PET-OMat-S (machine-learned potential) run on Ga3In2As4Sb (Imm2, orthorhombic) finished: unit cell volume = 546.6 Å³, number of atoms in the cell = 20
MACE-MPA-0 (machine-learned potential) run on CoNi3Si2 (P21/m) finished: unit cell volume = 129.7 Å³, number of atoms in the cell = 12, volume per atom = 10.81 Å³
PET-OMat-S (machine-learned potential) run on Ni2CuAl (P4/mmm) finished: unit cell volume (Z = 1) = 46.05 Å³, volume per atom = 11.51 Å³
SevenNet-0 (machine-learned potential) run on RuAl2 (I4/mmm) finished: unit cell volume = 84.50 Å³, number of formula units Z = 2, volume per atom = 14.08 Å³
r²SCAN+rVV10 run on Ti-Co-Al compound TiCo2Al5 (P2/m, monoclinic) finished: unit cell volume (Z = 1) = 109.0 Å³
PET-MAD-S 1.6 (machine-learned potential) run on LaTaAs (lanthanum tantalum arsenide) (P4/nmm, tetragonal) finished: unit cell volume (6 atoms) = 135.8 Å³
r2SCAN meta-GGA run on NaTlCu2Te2 (sodium thallium copper telluride) (P-3m1, trigonal) finished: unit cell volume (6 atoms) = 155.7 Å³, volume per atom = 25.95 Å³
r2SCAN meta-GGA run on Mg2O(SO4) (C2/m, monoclinic) finished: unit cell volume (Z = 4) = 403.5 Å³
DFT (PBEsol) run on Ba2MnN4 (barium manganese nitride) (Fmmm, orthorhombic) finished: unit cell volume (28 atoms) = 406.4 Å³
r2SCAN meta-GGA run on HfTa(PO4)3 (R3c) finished: unit cell volume (hexagonal axes) = 1500 Å³, number of formula units Z = 6
r2SCAN meta-GGA run on Pd2AuGe (palladium gold germanide) (Pnma, orthorhombic) finished: unit cell volume (Z = 4) = 258.2 Å³, volume per atom = 16.14 Å³
r²SCAN+D4 run on Cs2SiS3 (C2/m, monoclinic) finished: unit cell volume = 794.7 Å³, number of atoms in the cell = 24
r²SCANh run on lorandite (TlAsS2) finished: unit cell volume = 870.1 Å³, number of formula units Z = 8
r2SCAN meta-GGA run on AgBi4F13 (silver bismuth fluoride) (I-4, tetragonal) finished: unit cell volume = 499.7 Å³, number of formula units Z = 2
r²SCAN+rVV10 run on KNa2GdBr6 (potassium sodium gadolinium bromide) (P2_1, monoclinic) finished: unit cell volume = 612.2 Å³, number of atoms in the cell = 20
r²SCAN+rVV10 run on Ca2Yb2Sb2Te (P212121) finished: unit cell volume = 818.4 Å³, number of formula units Z = 4, volume per atom = 29.23 Å³
r2SCAN meta-GGA run on Ca-Mg-Cd compound CaMgCd2 (Fm-3m, cubic) finished: unit cell volume (16 atoms) = 382.7 Å³
SevenNet-l3i5 (machine-learned potential) run on MgTi2O5 (magnesium titanium oxide) (Cmc2_1, orthorhombic) finished: unit cell volume (32 atoms) = 374.3 Å³, volume per atom = 11.70 Å³
DFT-LDA run on Hf3ZrN4 (hafnium zirconium nitride) (C2/m, monoclinic) finished: unit cell volume (16 atoms) = 180.4 Å³, volume per atom = 11.27 Å³
PET-OMat-S (machine-learned potential) run on BaNi2GeIn (I4mm, tetragonal) finished: unit cell volume = 219.6 Å³, number of formula units Z = 2, volume per atom = 21.96 Å³
r2SCAN meta-GGA run on Mg4ZrN4 (magnesium zirconium nitride) (P-1, triclinic) finished: unit cell volume = 230.2 Å³, number of atoms in the cell = 18
TM run on Hg2CdSeTe2 (P3m1, trigonal) finished: unit cell volume = 195.9 Å³, number of atoms in the cell = 6
r²SCAN+rVV10 run on B2O3 (P2_1/m, monoclinic) finished: unit cell volume = 221.0 Å³, number of formula units Z = 4
PET-OMat-S (machine-learned potential) run on Ni-Cu-In compound Ni2CuIn (I-4m2, tetragonal) finished: unit cell volume (Z = 2) = 106.7 Å³
r²SCAN+rVV10 run on BiZn6IO8F8 (P2/m, monoclinic) finished: unit cell volume = 276.0 Å³, number of atoms in the cell = 24, volume per atom = 11.50 Å³
r²SCAN+rVV10 run on CsAc2CuSe4 (cesium actinium copper selenide) (P2_1/m, monoclinic) finished: unit cell volume = 527.5 Å³, number of formula units Z = 2
SevenNet-l3i5 (machine-learned potential) run on Pd2GeSi (Pmn2_1, orthorhombic) finished: unit cell volume = 127.5 Å³, number of atoms in the cell = 8
r2SCAN meta-GGA run on Mn-Ni-Ga compound MnNi9Ga2 (P4/mmm, tetragonal) finished: unit cell volume = 133.3 Å³, number of formula units Z = 1
DFT (PBEsol) run on SrSi2 (P4132) finished: unit cell volume = 273.7 Å³, number of atoms in the cell = 12
rVV10 run on Sn2PtS4Se2 (C2/m, monoclinic) finished: unit cell volume = 420.3 Å³, number of atoms in the cell = 18, volume per atom = 23.35 Å³
r2SCAN meta-GGA run on In2Ga5P3As4 (R3m, rhombohedral) finished: unit cell volume (hexagonal axes, 42 atoms) = 976.1 Å³
DFT (PBEsol) run on TaNbP2 (Pm) finished: unit cell volume (12 atoms) = 210.5 Å³